Computed values

DFT-PBEsol gives Sc2In3N5 (Imm2) a transverse elastic wave velocity in the polycrystal of 2.905 km s⁻¹ and a Debye temperature derived from elastic moduli of 394.8 K.
r2SCAN+U predicts that CaCo(PO4)2 (C2/m) (remark: metallic, and in good metals electrons carry most of the heat) has a Pugh ratio (K/G) of 1.69, a longitudinal acoustic velocity of 5.81 km s⁻¹, a transverse wave speed cT of 3.34 km s⁻¹, a mean sound velocity vm of 3.71 km s⁻¹, a Debye temperature θD of 483 K and a minimum lattice thermal conductivity of 1.3 W/mK.